DFT results

lithium aluminum selenide (space group Pna2$_1$, orthorhombic), positive charge carriers (holes)
functional: HSE06+SOC
highest power factor over relaxation time (300 K): 6.7 ×10¹⁰ W/(m K² s)
highest power factor over relaxation time (600 K): 15 ×10¹⁰ W/(m K² s)
highest power factor over relaxation time (900 K): 19 ×10¹⁰ W/(m K² s)

witherite (BaCO$_{3}$) (space group Pnma, #62), holes
functional: HSE06+SOC
highest power factor over relaxation time (300 K): 14 ×10¹⁰ W/(m K² s)
highest power factor over relaxation time (600 K): 21 ×10¹⁰ W/(m K² s)
highest power factor over relaxation time (900 K): 22 ×10¹⁰ W/(m K² s)